PdSO4 in C2/c, interstitial Pd / HSE06 hybrid DFT / charge-state transition level (+/0) referenced to the VBM: 1.94 eV / charge-state transition level (+/0) under the CBM: 1.21 eV / charge-state transition level (0/-) referenced to the VBM: 2.58 eV / charge-state transition level (0/-) under the CBM: 0.58 eV
Y2Au2In3 in C2/m / r2SCAN meta-GGA / computed bandgap: 0.00 eV
Rh2P in Fm-3m, No. 225 / r2SCAN meta-GGA / CIE L*: 76 / a*: 3 / CIELAB b*: -6 / chroma C*: 7
LaOS(110) with a Sr2PdO3(001) overlayer / r2SCAN+rVV10 / work of separation W_sep: 0.85 J/m^2 / shortest interatomic distance across the interface: 2.30 Å / interface dipole (ID): -0.79 eV
SrAs2O6 in P-31m, No. 162 / r2SCAN meta-GGA / 298 K rms displacement ⟨u_c²⟩^(1/2) of strontium atoms: 0.069 Å / √⟨u_⊥c²⟩ of Sr at 298 K: 0.088 Å / 298 K rms displacement ⟨u_c²⟩^(1/2) of arsenic atoms: 0.070 Å / √⟨u_⊥c²⟩ of As at 298 K: 0.055 Å / 298 K rms displacement ⟨u_c²⟩^(1/2) of oxygen atoms: 0.082 Å / √⟨u_⊥c²⟩ of O at 298 K: 0.075 Å
MgZnSe2 in I-42d / HSE06 hybrid DFT / ion-clamped dielectric constant: 5.05 / refr. index: 2.25 / n_max − n_min: 0.013 / sub-bandgap reflectance: 0.147 / electronic polarizability volume: 13.3 Å³ per formula unit
RbKOsCl6 in P312, No. 149 / r2SCAN+rVV10 / formation enthalpy: -1.38 eV per atom
K2UO4(0 0 1) surface in I4/mmm, No. 139, 6.6 Å thick film / HSE12 / surface ionization potential: 5.08 eV